Computed values

According to DFT-r2SCAN, Fe2Ge (P-3m1) has an elastic stiffness constant C11 of 250 GPa, an elastic stiffness constant C12 of 128 GPa, an elastic stiffness constant C13 of 63.8 GPa, an elastic stiffness constant C33 of 270 GPa, an elastic stiffness constant C44 of 8.0 GPa and an elastic stiffness constant C14 of -15.0 GPa.